Simulation summary

r2SCAN with HSE06 band edges run on BaSi on 6H-SiC(0001) (remark: this method failed its lab check) finished: electron barrier = 0.72 eV, hole barrier = 2.19 eV
r2SCAN+rVV10 run on La2Te5O13 (P-1) finished: hole mass (at 20° from [111]) = 2.3 m_e, hole mass (at 10° from [01−1]) = 3.7 m_e, hole mass (at 16° from [1−1−1]) = 6.8 m_e
r2SCAN+rVV10 run on sodium telluride (Na2Te) (Fm-3m), at 300 K finished: frequency below which heat is carried in 100 nm grains (50%) = 54 cm-1, frequency below which heat is carried in 100 nm grains (90%) = 144 cm-1
r2SCAN run on rock-salt vanadium nitride (Fm-3m), dilute-limit S incorporation (remark: it replaces N; with a chemical potential of -1.58 eV for the replaced atom) finished: heat of solution from its element = 0.77 eV